Calculated properties

compound	symmetry	functional	remark	result
Sn3SeTe2	P-3m1	SOGGA	-	unit-cell volume 173.0 Å³; number of formula units Z 1; volume per atom 28.84 Å³
Ba2PtCu	R3m	r²SCAN+SOC	-	unit cell volume (hexagonal axes) 442.6 Å³; number of formula units Z 3; volume per atom 36.88 Å³
CuInSiTe4	I-4	r²SCAN+rVV10	-	unit-cell volume (Z = 2) 431.9 Å³; volume per atom 30.85 Å³
Sr2SnFeO6	Fm-3m	r2SCAN	doubtful	unit-cell volume 496.2 Å³; number of formula units Z 4; volume per atom 12.41 Å³
LiMgGa	P3m1	PBEsol	-	cell volume V (3 atoms) 52.14 Å³
CuAu-ordered GaAlAs2	P-4m2	PBEsol	-	unit cell volume 91.26 Å³; number of formula units Z 1; volume per atom 22.82 Å³
KNa2Ag3Cl6	C2/m	r²SCAN+rVV10	-	unit cell volume 539.5 Å³; number of atoms in the cell 24; volume per atom 22.48 Å³
ilmenite nickel titanium oxide	R-3	PET-OMat-S (machine-learned potential)	-	unit cell volume (hexagonal axes) 311.2 Å³; number of formula units Z 6; volume per atom 10.37 Å³
NaHCl2	R-3m	PBE	-	volume of the conventional unit cell (hexagonal axes) 289.2 Å³; number of atoms in the cell 12
HfIrFeB2	I-4m2	MACE-MPA-0 (machine-learned potential)	-	unit cell volume (10 atoms) 112.6 Å³
HFeS2	Cmcm	PBEsol	-	volume of the conventional unit cell 213.1 Å³; number of atoms in the cell 16; volume per atom 13.32 Å³
BeAl2As2Te	P3m1	r²SCAN+rVV10	-	cell volume (6 atoms) 136.0 Å³
zinc-blende GaP	F-43m	r²SCAN+rVV10	-	unit cell volume (8 atoms) 160.7 Å³
BaY3InSi2	I4mm	r2SCAN	-	cell volume V (14 atoms) 429.9 Å³
Hf2ZrS5Te	P1	PET-OMat-S+D3(BJ) (machine-learned potential)	-	unit-cell volume 209.5 Å³; number of atoms in the cell 9; volume per atom 23.28 Å³
lithium hydrogen sulfide	Pmc2_1	SevenNet-0 (machine-learned potential)	-	cell volume 193.8 Å³; number of atoms in the cell 12